Formula  Space group  Case  Theory  Remark  Result
KCu3Se2  C2/m, no. 12  electrons  HSE06 + SOC  -  Seebeck coefficient at 900 K and a carrier concentration of 1e+18 cm⁻³ -449 uV/K; Seebeck coefficient at 900 K and a carrier concentration of 1e+19 cm⁻³ -264 uV/K; Seebeck coefficient at 900 K and a carrier concentration of 1e+20 cm⁻³ -110 uV/K
AgP2  P2_1/c, no. 14  holes  HSE06 + SOC  -  Seebeck coefficient at 900 K and a carrier concentration of 1e+18 cm⁻³ 600 uV/K; Seebeck coefficient at 900 K and a carrier concentration of 1e+19 cm⁻³ 405 uV/K; Seebeck coefficient at 900 K and a carrier concentration of 1e+20 cm⁻³ 230 uV/K; Seebeck coefficient at 900 K and a carrier concentration of 1e+21 cm⁻³ 105 uV/K
AgIn5Se8  P-42m  electrons  HSE06 + SOC  -  Seebeck coefficient at 900 K and a carrier concentration of 1e+18 cm⁻³ -397 uV/K; Seebeck coefficient at 900 K and a carrier concentration of 1e+19 cm⁻³ -210 uV/K; Seebeck coefficient at 900 K and a carrier concentration of 1e+20 cm⁻³ -76 uV/K
rhombohedral YOF  -  electrons  HSE06 + SOC  -  Seebeck coefficient at 900 K and a carrier concentration of 1e+18 cm⁻³ -754 uV/K; Seebeck coefficient at 900 K and a carrier concentration of 1e+19 cm⁻³ -555 uV/K; Seebeck coefficient at 900 K and a carrier concentration of 1e+20 cm⁻³ -357 uV/K; Seebeck coefficient at 900 K and a carrier concentration of 1e+21 cm⁻³ -160 uV/K
La2Zr2O7 pyrochlore  -  holes  HSE06 + SOC  -  Seebeck coefficient at 900 K and a carrier concentration of 1e+18 cm⁻³ 819 uV/K; Seebeck coefficient at 900 K and a carrier concentration of 1e+19 cm⁻³ 620 uV/K; Seebeck coefficient at 900 K and a carrier concentration of 1e+20 cm⁻³ 422 uV/K; Seebeck coefficient at 900 K and a carrier concentration of 1e+21 cm⁻³ 224 uV/K
SrLaTa2O3N3  P1, no. 1  holes  HSE06 + SOC  -  Seebeck coefficient at 900 K and a carrier concentration of 1e+18 cm⁻³ 733 uV/K; Seebeck coefficient at 900 K and a carrier concentration of 1e+19 cm⁻³ 534 uV/K; Seebeck coefficient at 900 K and a carrier concentration of 1e+20 cm⁻³ 337 uV/K; Seebeck coefficient at 900 K and a carrier concentration of 1e+21 cm⁻³ 142 uV/K
Rb2S3  Cmc21  electrons  HSE06 + SOC  -  Seebeck coefficient at 900 K and a carrier concentration of 1e+18 cm⁻³ -628 uV/K; Seebeck coefficient at 900 K and a carrier concentration of 1e+19 cm⁻³ -430 uV/K; Seebeck coefficient at 900 K and a carrier concentration of 1e+20 cm⁻³ -237 uV/K; Seebeck coefficient at 900 K and a carrier concentration of 1e+21 cm⁻³ -75 uV/K
Al2Si2O5(OH)4  P1, no. 1  holes  HSE06 + SOC  The holes are so heavy that they may hop rather than move in bands, which the calculation assumes  Seebeck coefficient at 900 K and a carrier concentration of 1e+18 cm⁻³ 845 uV/K; Seebeck coefficient at 900 K and a carrier concentration of 1e+19 cm⁻³ 646 uV/K; Seebeck coefficient at 900 K and a carrier concentration of 1e+20 cm⁻³ 448 uV/K; Seebeck coefficient at 900 K and a carrier concentration of 1e+21 cm⁻³ 248 uV/K
cubic BaTiO3  Pm-3m  holes  r²SCAN + SOC  -  Seebeck coefficient at 900 K and a carrier concentration of 1e+18 cm⁻³ 869 uV/K; Seebeck coefficient at 900 K and a carrier concentration of 1e+19 cm⁻³ 671 uV/K; Seebeck coefficient at 900 K and a carrier concentration of 1e+20 cm⁻³ 473 uV/K; Seebeck coefficient at 900 K and a carrier concentration of 1e+21 cm⁻³ 276 uV/K
Na2MgB4N4H20  I4_1/a, no. 88  holes  HSE06 + SOC  The holes are so heavy that they may hop rather than move in bands, which the calculation assumes  Seebeck coefficient at 900 K and a carrier concentration of 1e+18 cm⁻³ 835 uV/K; Seebeck coefficient at 900 K and a carrier concentration of 1e+19 cm⁻³ 636 uV/K; Seebeck coefficient at 900 K and a carrier concentration of 1e+20 cm⁻³ 438 uV/K; Seebeck coefficient at 900 K and a carrier concentration of 1e+21 cm⁻³ 238 uV/K
clinopyroxene ZnSiO3  C2/c, no. 15  holes  r²SCAN + SOC  -  Seebeck coefficient at 900 K and a carrier concentration of 1e+18 cm⁻³ 861 uV/K; Seebeck coefficient at 900 K and a carrier concentration of 1e+19 cm⁻³ 663 uV/K; Seebeck coefficient at 900 K and a carrier concentration of 1e+20 cm⁻³ 465 uV/K; Seebeck coefficient at 900 K and a carrier concentration of 1e+21 cm⁻³ 269 uV/K
N-Nb2O5  -  holes  HSE06 + SOC  The holes are so heavy that they may hop rather than move in bands, which the calculation assumes  Seebeck coefficient at 900 K and a carrier concentration of 1e+18 cm⁻³ 787 uV/K; Seebeck coefficient at 900 K and a carrier concentration of 1e+19 cm⁻³ 589 uV/K; Seebeck coefficient at 900 K and a carrier concentration of 1e+20 cm⁻³ 390 uV/K; Seebeck coefficient at 900 K and a carrier concentration of 1e+21 cm⁻³ 189 uV/K
Al4TiO8  C2/m, no. 12  holes  r²SCAN + SOC  The holes are so heavy that they may hop rather than move in bands, which the calculation assumes  Seebeck coefficient at 900 K and a carrier concentration of 1e+18 cm⁻³ 846 uV/K; Seebeck coefficient at 900 K and a carrier concentration of 1e+19 cm⁻³ 648 uV/K; Seebeck coefficient at 900 K and a carrier concentration of 1e+20 cm⁻³ 449 uV/K; Seebeck coefficient at 900 K and a carrier concentration of 1e+21 cm⁻³ 252 uV/K
CdAl4As4S  R3m  holes  r²SCAN + SOC  -  Seebeck coefficient at 900 K and a carrier concentration of 1e+18 cm⁻³ 632 uV/K; Seebeck coefficient at 900 K and a carrier concentration of 1e+19 cm⁻³ 436 uV/K; Seebeck coefficient at 900 K and a carrier concentration of 1e+20 cm⁻³ 254 uV/K; Seebeck coefficient at 900 K and a carrier concentration of 1e+21 cm⁻³ 122 uV/K
MgBe2N2  P-3m1  electrons  HSE06 + SOC  -  Seebeck coefficient at 900 K and a carrier concentration of 1e+18 cm⁻³ -695 uV/K; Seebeck coefficient at 900 K and a carrier concentration of 1e+19 cm⁻³ -497 uV/K; Seebeck coefficient at 900 K and a carrier concentration of 1e+20 cm⁻³ -300 uV/K; Seebeck coefficient at 900 K and a carrier concentration of 1e+21 cm⁻³ -118 uV/K
BiInO3  Pnma  electrons  r²SCAN + SOC  -  Seebeck coefficient at 900 K and a carrier concentration of 1e+18 cm⁻³ -722 uV/K; Seebeck coefficient at 900 K and a carrier concentration of 1e+19 cm⁻³ -524 uV/K; Seebeck coefficient at 900 K and a carrier concentration of 1e+20 cm⁻³ -328 uV/K; Seebeck coefficient at 900 K and a carrier concentration of 1e+21 cm⁻³ -147 uV/K
LaYO3  Imma, no. 74  holes  r²SCAN + SOC  -  Seebeck coefficient at 900 K and a carrier concentration of 1e+18 cm⁻³ 818 uV/K; Seebeck coefficient at 900 K and a carrier concentration of 1e+19 cm⁻³ 620 uV/K; Seebeck coefficient at 900 K and a carrier concentration of 1e+20 cm⁻³ 423 uV/K; Seebeck coefficient at 900 K and a carrier concentration of 1e+21 cm⁻³ 238 uV/K
TlClO4  Pnma, no. 62  holes  HSE06 + SOC  -  Seebeck coefficient at 900 K and a carrier concentration of 1e+18 cm⁻³ 768 uV/K; Seebeck coefficient at 900 K and a carrier concentration of 1e+19 cm⁻³ 570 uV/K; Seebeck coefficient at 900 K and a carrier concentration of 1e+20 cm⁻³ 373 uV/K; Seebeck coefficient at 900 K and a carrier concentration of 1e+21 cm⁻³ 188 uV/K
In2Te5  I4/m, no. 87  holes  HSE06 + SOC  -  Seebeck coefficient at 900 K and a carrier concentration of 1e+18 cm⁻³ 711 uV/K; Seebeck coefficient at 900 K and a carrier concentration of 1e+19 cm⁻³ 515 uV/K; Seebeck coefficient at 900 K and a carrier concentration of 1e+20 cm⁻³ 317 uV/K; Seebeck coefficient at 900 K and a carrier concentration of 1e+21 cm⁻³ 121 uV/K
TaS5  P2_1/m, no. 11  electrons  HSE06 + SOC  -  Seebeck coefficient at 900 K and a carrier concentration of 1e+18 cm⁻³ -15 uV/K; Seebeck coefficient at 900 K and a carrier concentration of 1e+19 cm⁻³ -15 uV/K; Seebeck coefficient at 900 K and a carrier concentration of 1e+20 cm⁻³ -15 uV/K; Seebeck coefficient at 900 K and a carrier concentration of 1e+21 cm⁻³ -9 uV/K
ZrCl  R-3m  holes  HSE06 + SOC  -  Seebeck coefficient at 900 K and a carrier concentration of 1e+18 cm⁻³ -34 uV/K; Seebeck coefficient at 900 K and a carrier concentration of 1e+19 cm⁻³ -33 uV/K; Seebeck coefficient at 900 K and a carrier concentration of 1e+20 cm⁻³ -22 uV/K; Seebeck coefficient at 900 K and a carrier concentration of 1e+21 cm⁻³ 36 uV/K
AgCN4H4  P-1  electrons  HSE06 + SOC  -  Seebeck coefficient at 900 K and a carrier concentration of 1e+18 cm⁻³ -756 uV/K; Seebeck coefficient at 900 K and a carrier concentration of 1e+19 cm⁻³ -557 uV/K; Seebeck coefficient at 900 K and a carrier concentration of 1e+20 cm⁻³ -360 uV/K; Seebeck coefficient at 900 K and a carrier concentration of 1e+21 cm⁻³ -169 uV/K
Mg3PtO2(BO3)2  C2/m, no. 12  holes  r²SCAN + SOC  -  Seebeck coefficient at 900 K and a carrier concentration of 1e+18 cm⁻³ 801 uV/K; Seebeck coefficient at 900 K and a carrier concentration of 1e+19 cm⁻³ 603 uV/K; Seebeck coefficient at 900 K and a carrier concentration of 1e+20 cm⁻³ 405 uV/K; Seebeck coefficient at 900 K and a carrier concentration of 1e+21 cm⁻³ 210 uV/K
Hf2TlC MAX phase  -  holes  HSE06 + SOC  -  Seebeck coefficient at 900 K and a carrier concentration of 1e+21 cm⁻³ 12 uV/K